r²SCAN run on GdBeBO4 [#1] finished: B0 = 179 GPa
GGA-PBEsol run on GeO2 [#141] finished: B0 = 182 GPa [experiment: GeO2 (rutile type, P42/mnm): bulk modulus 265 GPa (K' fixed at 4, high-pressure X-ray diffraction)]
r²SCAN run on Sc3ON2 [#71] finished: B0 = 206 GPa
GGA-PBEsol run on CsRbAg2Te2 [P-3m1] finished: B0 = 27 GPa
r²SCAN run on Zr3Al3N [#227] finished: B0 = 144 GPa
r²SCAN run on Ti2Al3Pt3 [#166] finished: B0 = 167 GPa
GGA-PBEsol run on MoTcP2 [#187] finished: B0 = 243 GPa
r²SCAN run on TiVAl [C2/m] finished: B0 = 120 GPa
BEEF-vdW run on Hf2Ta4W7 [#166] finished: B0 = 229 GPa
SevenNet-0 (machine-learned potential) run on Mg4Sc5Ni [#123] (remark: doubtful: it relaxed to a cell whose proportions differ from the given one's by over 8%) finished: B0 = 55 GPa
r²SCAN run on TiSbTe [#71] finished: B0 = 78 GPa
r²SCAN run on Ti2Fe2IrPtAl2 [#115] finished: B0 = 186 GPa
r²SCAN run on NiPdGe [#62] finished: B0 = 178 GPa
r²SCAN run on Zr5Ru19P12 [#189] finished: B0 = 251 GPa
r²SCAN run on Ba2HfS4 [#139] finished: B0 = 61 GPa
r²SCAN run on Y2TiPt2In3 [#38] finished: B0 = 97 GPa
r²SCAN run on YZrP2 [#166] finished: B0 = 115 GPa
MACE-MPA-0 (machine-learned potential) run on ZrV2Se4 [#8] finished: B0 = 58 GPa
r²SCAN run on La2AsS [#123] finished: B0 = 77 GPa
r2SCAN+U+rVV10 run on CoBr2·4H2O [#14] finished: B0 = 20 GPa
r²SCAN run on Sr3BN3 [P4/mmm] finished: B0 = 72 GPa
GGA-PBEsol run on Cd2Si2PSb2As [#5] finished: B0 = 60 GPa
r²SCAN run on SmAuAl [Pnma] finished: B0 = 95 GPa
r²SCAN run on Sc4CoAl3 [P4/mmm] finished: B0 = 85 GPa
r2SCAN+rVV10 run on LaAgSe2 [#113] finished: B0 = 55 GPa
r²SCAN run on Sc5MgAl3 [#193] finished: B0 = 71 GPa
r²SCAN run on Zn5Al4S11 [#1] finished: B0 = 55 GPa
r²SCAN run on La6AgIn2 [#189] finished: B0 = 36 GPa
r²SCAN run on RhH [#225], NSP calculation finished: B0 = 250 GPa
GGA-PBEsol run on Sc2AlN [#194] finished: B0 = 112 GPa
r2SCAN+U+rVV10 run on CsTi2Cl7 [#13] finished: B0 = 21 GPa
r²SCAN run on Nb5Ga4 [P63/mcm] finished: B0 = 171 GPa